{"formula": "monoclinic ruthenium oxide (RuO4)", "sg": "C2/c, No. 15", "case": "-3% biaxial strain parallel to (100)", "xc": "G0W0+BSE", "energy of the first bright exciton [eV]": 3.722}
{"formula": "triclinic palladium zirconium nitride (Pd8Zr33N30)", "sg": "P-1, No. 2", "xc": "DFT-r2SCAN", "volume [Å3/atom]": 13}
{"formula": "trigonal calcium copper zinc arsenide (Ca3Cu2Zn2As4)", "sg": "P-3m1, No. 164", "xc": "DFT-r2SCAN", "convex hull distance ΔE_hull [meV/atom]": 0.0, "cohesive energy per atom [eV atom⁻¹]": 3.47, "crystal density [g/cm^3]": 5.05}
{"formula": "orthorhombic intermetallic ScGaAl", "sg": "Pnma, No. 62", "xc": "DFT-r2SCAN", "imaginary part of the interband dielectric function at 3 eV": 19, "imaginary part of the interband dielectric function at 5 eV": 12}